DFT results

r2SCAN meta-GGA run on Y2Mn3Si5 (Cm) finished: number of 4d electrons per yttrium atom in filled states = 2.3, occupied Y 4d band centre relative to E_F = -2.95 eV, number of 3d electrons per manganese atom in filled states = 6.0, occupied Mn 3d band centre relative to E_F = -2.21 eV, number of 3p electrons per silicon atom in filled states = 2.9, occupied Si 3p band centre relative to E_F = -3.74 eV